Calculated properties

Compound  Space group  Theory  Result
ScLuAl2S6  P21/c  r2SCAN meta-GGA  cell volume V 401.3 Å³; number of formula units Z 2
hcp Nb  P63/mmc  DFT-LDA  cell volume V (2 atoms) 35.03 Å³